Ti₂NiTe₄ (C2/m) / r2SCAN+rVV10 / calculated density 6.92 g cm⁻³ / energy of cohesion 4.20 eV/atom / density of states at the Fermi level 0.44 per eV per atom
MgSiF₆ (R3̄) / r2SCAN, of the electrons alone, at long wavelengths / index of refraction 1.375 / birefringence Δn 0.001